Computed values

According to SCAN+rVV10, In2Sb2TeS3Se2 (Pm, #6) has a unit-cell volume of 281.5 Å³ and a number of formula units Z of 1. At the LDA level, titanium molybdenum nitride (TiMo3N4) (P-3m1, #164) shows a unit-cell volume (8 atoms) of 75.93 Å³. According to vdW-DF-C09, intermetallic LaPdAuSn2 (P4/nmm, #129) has a unit-cell volume (Z = 2) of 231.3 Å³. At the PET-OMat-S (machine-learned potential) level, Sn5SiGe6 (P3m1) shows a unit-cell volume of 344.4 Å³ and a number of atoms in the cell of 12. According to PBEsol, cesium rubidium fluoride (Cs3RbF4) (Pm-3m, #221) has a unit-cell volume of 203.9 Å³ and a number of formula units Z of 1. According to r2SCAN, Mg3Pt2In (Fd-3m) has a unit-cell volume of 1814 Å³ and a number of formula units Z of 16. According to r2SCAN, In3AlAsSb3 (Cm, #8) has a unit-cell volume of 510.7 Å³ and a number of atoms in the cell of 16. At the r2SCAN level, lanthanum cadmium aluminum oxide (LaCdAlO4) (I4mm, #107) shows a unit-cell volume (14 atoms) of 168.6 Å³.